{"formula": "quadruple perovskite SmCu3Mn4O12", "sg": "No. 204", "xc": "DFT-HSE06", "remark": "4f moments left out", "largest unsigned sphere-projected magnetic moment among manganese sites [μ_B]": 2.91, "largest unsigned sphere-projected magnetic moment among copper sites [μ_B]": 0.73}
{"formula": "CoFeAlO4", "sg": "No. 76", "xc": "DFT-HSE06", "largest unsigned sphere-projected magnetic moment among iron sites [μ_B]": 4.04, "largest unsigned sphere-projected magnetic moment among cobalt sites [μ_B]": 2.64, "largest unsigned sphere-projected magnetic moment among oxygen sites [μ_B]": 0.21}
{"formula": "Na2CaUCl8", "sg": "No. 10", "xc": "DFT-HSE06", "largest unsigned sphere-projected magnetic moment among uranium sites [μ_B]": 1.87}
{"formula": "KCuNiF6", "sg": "Ima2", "xc": "DFT-HSE06", "largest unsigned sphere-projected magnetic moment among nickel sites [μ_B]": 1.74, "largest unsigned sphere-projected magnetic moment among copper sites [μ_B]": 1.27, "largest unsigned sphere-projected magnetic moment among fluorine sites [μ_B]": 0.13}